Compound	Space group	expt.	Theory	Result
Ir<sub>2</sub>Zr<sub>3</sub>Y	Pmc2<sub>1</sub>	-	r2SCAN meta-GGA	formation energy relative to the convex hull 19 meV atom⁻¹; E<sub>coh</sub> 6.68 eV/atom; D(E<sub>F</sub>) 0.85 per eV per atom; unrenormalized Sommerfeld coefficient γ<sub>0</sub> 12.06 mJ/(mol K²); density ρ 9.67 g cm⁻³; SOC-corrected formation energy -0.782 eV/atom
Pd<sub>9</sub>Ta<sub>2</sub>Te	P4/mmm	-	r2SCAN meta-GGA	formation energy relative to the convex hull 47 meV atom⁻¹; E<sub>coh</sub> 4.98 eV/atom; D(E<sub>F</sub>) 0.20 per eV per atom; unrenormalized Sommerfeld coefficient γ<sub>0</sub> 5.8 mJ/(mol K²); density ρ 12.56 g cm⁻³; SOC-corrected formation energy -0.384 eV/atom
YbCaAsCl	R3m	-	r2SCAN+rVV10	formation energy relative to the convex hull 57 meV atom⁻¹; E<sub>coh</sub> 4.12 eV/atom; D(E<sub>F</sub>) 0.38 per eV per atom; unrenormalized Sommerfeld coefficient γ<sub>0</sub> 3.56 mJ/(mol K²); density ρ 5.36 g cm⁻³; SOC-corrected formation energy -1.904 eV/atom
Ru<sub>2</sub>Y<sub>5</sub>Sb	I4/mcm	-	r2SCAN meta-GGA	formation energy relative to the convex hull 31 meV atom⁻¹; E<sub>coh</sub> 5.04 eV/atom; D(E<sub>F</sub>) 0.82 per eV per atom; unrenormalized Sommerfeld coefficient γ<sub>0</sub> 15.36 mJ/(mol K²); density ρ 6.34 g cm⁻³; SOC-corrected formation energy -0.577 eV/atom
Sn<sub>4</sub>Ce<sub>3</sub>Li<sub>4</sub>	Immm	-	r2SCAN meta-GGA	formation energy relative to the convex hull 0.0 meV atom⁻¹; E<sub>coh</sub> 3.54 eV/atom; D(E<sub>F</sub>) 0.33 per eV per atom; unrenormalized Sommerfeld coefficient γ<sub>0</sub> 8.5 mJ/(mol K²); density ρ 5.71 g cm⁻³; SOC-corrected formation energy -0.702 eV/atom
Zn<sub>2</sub>AuBa	Cmcm	-	r2SCAN meta-GGA	formation energy relative to the convex hull 58 meV atom⁻¹; E<sub>coh</sub> 2.53 eV/atom; D(E<sub>F</sub>) 0.51 per eV per atom; unrenormalized Sommerfeld coefficient γ<sub>0</sub> 4.80 mJ/(mol K²); density ρ 7.82 g cm⁻³; SOC-corrected formation energy -0.443 eV/atom
TaNiIr	P63/mmc	-	r2SCAN meta-GGA	formation energy relative to the convex hull 33 meV atom⁻¹; E<sub>coh</sub> 7.09 eV/atom; D(E<sub>F</sub>) 0.21 per eV per atom; unrenormalized Sommerfeld coefficient γ<sub>0</sub> 1.50 mJ/(mol K²); density ρ 17.14 g cm⁻³; SOC-corrected formation energy -0.525 eV/atom
SrMg3Al	P21/m	-	r2SCAN meta-GGA	formation energy relative to the convex hull 49 meV atom⁻¹; E<sub>coh</sub> 2.19 eV/atom; D(E<sub>F</sub>) 0.49 per eV per atom; unrenormalized Sommerfeld coefficient γ<sub>0</sub> 5.75 mJ/(mol K²); density ρ 2.28 g cm⁻³
Pu	P21/m	Pu (monoclinic, P21/m): density = 19.74 g/cm³ (293 K); Pu (δ, Fm-3m): Sommerfeld coefficient = 53 mJ/(mol K²)	r2SCAN meta-GGA	formation energy relative to the convex hull 0.0 meV atom⁻¹; E<sub>coh</sub> 3.28 eV/atom; D(E<sub>F</sub>) 1.92 per eV per atom; unrenormalized Sommerfeld coefficient γ<sub>0</sub> 4.52 mJ/(mol K²); density ρ 16.65 g cm⁻³; SOC-corrected formation energy -0.033 eV/atom
AcKRb<sub>2</sub>F<sub>8</sub>	I-4m2	-	r2SCAN meta-GGA	formation energy relative to the convex hull 128 meV atom⁻¹; E<sub>coh</sub> 3.99 eV/atom; D(E<sub>F</sub>) 0.31 per eV per atom; unrenormalized Sommerfeld coefficient γ<sub>0</sub> 8.9 mJ/(mol K²); density ρ 4.11 g cm⁻³; SOC-corrected formation energy -2.916 eV/atom
Rh<sub>2</sub>Ba<sub>6</sub>Te	P-31m	-	r2SCAN meta-GGA	formation energy relative to the convex hull 86 meV atom⁻¹; E<sub>coh</sub> 3.38 eV/atom; D(E<sub>F</sub>) 0.66 per eV per atom; unrenormalized Sommerfeld coefficient γ<sub>0</sub> 13.95 mJ/(mol K²); density ρ 4.58 g cm⁻³; SOC-corrected formation energy -0.556 eV/atom
LaCa<sub>14</sub>Sr	P4/mmm	-	r2SCAN meta-GGA	formation energy relative to the convex hull 21 meV atom⁻¹; E<sub>coh</sub> 2.16 eV/atom; D(E<sub>F</sub>) 0.98 per eV per atom; unrenormalized Sommerfeld coefficient γ<sub>0</sub> 37.0 mJ/(mol K²); density ρ 1.87 g cm⁻³
CsCl-type InTm	-	-	r2SCAN meta-GGA	formation energy relative to the convex hull 17 meV atom⁻¹; D(E<sub>F</sub>) 0.50 per eV per atom; unrenormalized Sommerfeld coefficient γ<sub>0</sub> 2.36 mJ/(mol K²); density ρ 9.35 g cm⁻³
W<sub>8</sub>V	I4/mmm	-	r2SCAN meta-GGA	formation energy relative to the convex hull 4 meV atom⁻¹; E<sub>coh</sub> 7.65 eV/atom; D(E<sub>F</sub>) 0.35 per eV per atom; unrenormalized Sommerfeld coefficient γ<sub>0</sub> 7.38 mJ/(mol K²); density ρ 17.97 g cm⁻³; SOC-corrected formation energy -0.042 eV/atom
PaMn<sub>3</sub>O<sub>8</sub>	C2/m	-	r2SCAN+U	formation energy relative to the convex hull 158 meV atom⁻¹; D(E<sub>F</sub>) 0.37 per eV per atom; unrenormalized Sommerfeld coefficient γ<sub>0</sub> 10.4 mJ/(mol K²); density ρ 6.11 g cm⁻³; SOC-corrected formation energy -2.344 eV/atom
Al<sub>12</sub>Ti	Im-3	-	r2SCAN meta-GGA	formation energy relative to the convex hull 80 meV atom⁻¹; E<sub>coh</sub> 3.73 eV/atom; D(E<sub>F</sub>) 0.66 per eV per atom; unrenormalized Sommerfeld coefficient γ<sub>0</sub> 20.4 mJ/(mol K²); density ρ 2.81 g cm⁻³
Ni<sub>4</sub>LaGe<sub>2</sub>	R-3m	-	r2SCAN meta-GGA	formation energy relative to the convex hull 47 meV atom⁻¹; E<sub>coh</sub> 4.79 eV/atom; D(E<sub>F</sub>) 0.79 per eV per atom; unrenormalized Sommerfeld coefficient γ<sub>0</sub> 12.95 mJ/(mol K²); density ρ 7.99 g cm⁻³
Au<sub>3</sub>Zr<sub>5</sub>	P4/mmm	-	r2SCAN meta-GGA	formation energy relative to the convex hull 24 meV atom⁻¹; E<sub>coh</sub> 5.30 eV/atom; D(E<sub>F</sub>) 0.60 per eV per atom; unrenormalized Sommerfeld coefficient γ<sub>0</sub> 11.28 mJ/(mol K²); density ρ 10.44 g cm⁻³; SOC-corrected formation energy -0.483 eV/atom
Pt<sub>3</sub>Pd<sub>4</sub>Ni<sub>2</sub>	C2/m	-	r2SCAN meta-GGA	formation energy relative to the convex hull 33 meV atom⁻¹; E<sub>coh</sub> 4.80 eV/atom; D(E<sub>F</sub>) 0.89 per eV per atom; unrenormalized Sommerfeld coefficient γ<sub>0</sub> 18.81 mJ/(mol K²); density ρ 14.55 g cm⁻³; SOC-corrected formation energy -0.049 eV/atom
RhNi<sub>2</sub>Co<sub>2</sub>	C2/m	-	r2SCAN meta-GGA	formation energy relative to the convex hull 28 meV atom⁻¹; E<sub>coh</sub> 4.83 eV/atom; D(E<sub>F</sub>) 0.77 per eV per atom; unrenormalized Sommerfeld coefficient γ<sub>0</sub> 9.05 mJ/(mol K²); density ρ 9.84 g cm⁻³
Fe<sub>3</sub>CuLi<sub>3</sub>O<sub>8</sub>	R-3m	-	r2SCAN+U	formation energy relative to the convex hull 84 meV atom⁻¹; D(E<sub>F</sub>) 0.19 per eV per atom; unrenormalized Sommerfeld coefficient γ<sub>0</sub> 6.6 mJ/(mol K²); density ρ 4.38 g cm⁻³
Sn2SbTe4	Cmmm	-	r2SCAN+rVV10	formation energy relative to the convex hull 34 meV atom⁻¹; E<sub>coh</sub> 3.00 eV/atom; D(E<sub>F</sub>) 0.54 per eV per atom; unrenormalized Sommerfeld coefficient γ<sub>0</sub> 8.96 mJ/(mol K²); density ρ 6.25 g cm⁻³; SOC-corrected formation energy -0.172 eV/atom
La2In8Ga	P4/mmm	-	r2SCAN meta-GGA	formation energy relative to the convex hull 45 meV atom⁻¹; E<sub>coh</sub> 3.12 eV/atom; D(E<sub>F</sub>) 0.40 per eV per atom; unrenormalized Sommerfeld coefficient γ<sub>0</sub> 10.2 mJ/(mol K²); density ρ 7.17 g cm⁻³
LaRu2SiAs	I4mm	-	r2SCAN meta-GGA	formation energy relative to the convex hull 58 meV atom⁻¹; E<sub>coh</sub> 5.75 eV/atom; D(E<sub>F</sub>) 0.45 per eV per atom; unrenormalized Sommerfeld coefficient γ<sub>0</sub> 5.35 mJ/(mol K²); density ρ 8.10 g cm⁻³
Pt<sub>8</sub>Ca<sub>2</sub>P	Amm2	-	r2SCAN meta-GGA	formation energy relative to the convex hull 0.0 meV atom⁻¹; E<sub>coh</sub> 5.61 eV/atom; D(E<sub>F</sub>) 0.39 per eV per atom; unrenormalized Sommerfeld coefficient γ<sub>0</sub> 10.2 mJ/(mol K²); density ρ 14.02 g cm⁻³; SOC-corrected formation energy -0.755 eV/atom
Al<sub>2</sub>IrY	Cmcm	-	r2SCAN meta-GGA	formation energy relative to the convex hull 38 meV atom⁻¹; E<sub>coh</sub> 5.53 eV/atom; D(E<sub>F</sub>) 0.60 per eV per atom; unrenormalized Sommerfeld coefficient γ<sub>0</sub> 5.64 mJ/(mol K²); density ρ 7.30 g cm⁻³; SOC-corrected formation energy -0.924 eV/atom
AlIn<sub>3</sub>Y<sub>5</sub>	P6<sub>3</sub>/mcm	-	r2SCAN meta-GGA	formation energy relative to the convex hull 46 meV atom⁻¹; E<sub>coh</sub> 4.03 eV/atom; D(E<sub>F</sub>) 0.60 per eV per atom; unrenormalized Sommerfeld coefficient γ<sub>0</sub> 12.69 mJ/(mol K²); density ρ 5.54 g cm⁻³
trigonal EuAs2O6	No. 162	-	r2SCAN meta-GGA	formation energy relative to the convex hull 48 meV atom⁻¹; E<sub>coh</sub> 4.67 eV/atom; D(E<sub>F</sub>) 0.25 per eV per atom; unrenormalized Sommerfeld coefficient γ<sub>0</sub> 5.31 mJ/(mol K²); density ρ 5.91 g cm⁻³
ScTi2Co9	R-3m	-	r2SCAN meta-GGA	formation energy relative to the convex hull 40 meV atom⁻¹; E<sub>coh</sub> 4.83 eV/atom; D(E<sub>F</sub>) 0.97 per eV per atom; unrenormalized Sommerfeld coefficient γ<sub>0</sub> 27.4 mJ/(mol K²); density ρ 7.38 g cm⁻³
Hf2Ti2C3	C2/m	-	r2SCAN meta-GGA	formation energy relative to the convex hull 13 meV atom⁻¹; E<sub>coh</sub> 7.38 eV/atom; D(E<sub>F</sub>) 0.34 per eV per atom; unrenormalized Sommerfeld coefficient γ<sub>0</sub> 5.60 mJ/(mol K²); density ρ 8.91 g cm⁻³; SOC-corrected formation energy -0.962 eV/atom
TcCeSi	Pnma	-	r2SCAN meta-GGA	formation energy relative to the convex hull 0.0 meV atom⁻¹; E<sub>coh</sub> 5.61 eV/atom; D(E<sub>F</sub>) 1.21 per eV per atom; unrenormalized Sommerfeld coefficient γ<sub>0</sub> 8.58 mJ/(mol K²); density ρ 8.03 g cm⁻³
Mn<sub>2</sub>CuO<sub>6</sub>	P-31m	-	r2SCAN+U	formation energy relative to the convex hull 151 meV atom⁻¹; D(E<sub>F</sub>) 0.41 per eV per atom; unrenormalized Sommerfeld coefficient γ<sub>0</sub> 8.64 mJ/(mol K²); density ρ 5.26 g cm⁻³